Compound  Space group  Case  Theory  Remark  Magnetic moment per atom [Bohr magnetons per atom]  experiment
MnRu  Pm-3m  -  r2SCAN  -  1.57  -
ordered In0.8Ga0.2Te  Cm, #8  -  r2SCAN+rVV10  -  0.00  -
Gd2S2Te  I4/mmm  -  PBEsol+SOC  -  2.78  -
Fe4Ni15Si  P4/mmm, #123  -  r2SCAN  the magnetic order is undecided  1.11  -
Gd2BiO2  Fmmm, #69  -  PBEsol  -  2.79  -
La2AlCrS6  P21/c  -  r2SCAN  -  0.30  -
SmAlO3  Pnma  -  r2SCAN  4f moments left out  0.00  -
K2CuF4  Cmce  -  r2SCAN  -  0.14  -
Sc2Co3Si  P63/mmc, #194  -  r2SCAN  -  0.00  -
Sc3Mg2  R-3m, #166  -  r2SCAN  -  0.17  -
PtBi2  I4/mmm, #139  -  r2SCAN+rVV10  -  0.00  -
Cu2HgSnTe3Se  Cm, #8  -  HSEsol  -  0.00  -
GeSe2  P-3m1, #164  -  HSE06+D3  -  0.00  -
L12 Ni3Fe  -  under biaxial strain of +3% in the (111) plane  HSE06  -  1.52  unstrained Ni3Fe (Cu3Au type, Pm-3m): saturation moment per atom 1.2 μB (0 K, ordered state)
Hf3NiAl8  C2/m, #12  -  r2SCAN  -  0.00  -
IrNi5  P-62m, #189  4 GPa  AM05  -  0.63  -
La2AgO4  P21/c, #14  -  r2SCAN  the magnetic order is undecided  0.14  -
ZrMnGe  P4/nmm, #129  -  r2SCAN  -  1.18  -
EuHAt  P4/nmm, #129  -  r2SCAN+rVV10  -  2.33  -
Na2HgPb  Cmcm, #63  -  r2SCAN+rVV10  -  0.00  -
Ti9Mn2Ru18B8  P4/mbm  -  r2SCAN  -  0.00  -
MgNiO2  P4/mmm, #123  -  r2SCAN+U  -  0.00  -
Sr3Mo2O7  Immm, #71  -  r2SCAN+U  -  0.00  -
LaFe  Fmmm, #69  -  r2SCAN+rVV10  -  0.00  -